First-principles data

- LaLu0.25Al0.75O3/KNbO3 heterojunction on a (001) SrTiO3 substrate: a dielectric-dependent hybrid + SOC (remark: this method failed a lab check: barrier for electrons) electron barrier from the first layer into the second -3.339 eV
- Ge/Si0.15625Ge0.84375 on Ge0.90625Sn0.09375(001): HSE06 + SOC electron barrier from the first layer into the second 0.026 eV, hole barrier from the first layer into the second 0.083 eV, calculated first layer's gap 0.506 eV, calculated second layer's gap 0.615 eV
- InSb0.0625As0.9375/Al0.75Ga0.25As0.0625Sb0.9375 heterojunction on a (001) GaSb substrate: HSE06 + SOC electron barrier from the first layer into the second 1.405 eV, hole barrier from the first layer into the second -0.202 eV, calculated first layer's gap 0.208 eV, calculated second layer's gap 1.411 eV
- In0.625Al0.375P/Ge0.96875Sn0.03125 on GaAs(110): HSE06 + SOC (remark: this method failed a lab check: barrier for electrons) electron barrier from the first layer into the second -0.271 eV
- Ga0.25Al0.75As/GaAs heterojunction on a (001) GaAs substrate: HSE06 + SOC electron barrier from the first layer into the second -0.223 eV, hole barrier from the first layer into the second -0.434 eV, calculated first layer's gap 1.96 eV, calculated second layer's gap 1.30 eV
- Zn0.375Hg0.625Te/MgTe heterojunction on a (001) MgTe substrate: HSE06 + SOC electron barrier from the first layer into the second 1.626 eV, hole barrier from the first layer into the second 1.028 eV, calculated first layer's gap 0.349 eV, calculated second layer's gap 3.003 eV
- β-Al1.5In0.25Ga0.25O3/β-Al0.75In0.25GaO3 on β-Ga2O3(010): a dielectric-dependent hybrid + SOC electron barrier from the first layer into the second -0.465 eV, calculated first layer's gap 6.176 eV, calculated second layer's gap 5.541 eV
- Ga0.5In0.5As/Al0.9375In0.0625As heterojunction on a (001) InP substrate: HSE06 + SOC electron barrier from the first layer into the second 0.640 eV, hole barrier from the first layer into the second 0.368 eV, calculated first layer's gap 0.652 eV, calculated second layer's gap 1.66 eV